Calculated properties

crystal; space group; system; functional; wavenumber below which vibrational modes carry 50% of the heat current [cm⁻¹]; wavenumber below which vibrational modes carry 90% of the heat current [cm⁻¹]
farringtonite-type Co3(PO4)2; #14; at 600 K; r2SCAN+U; 62; 176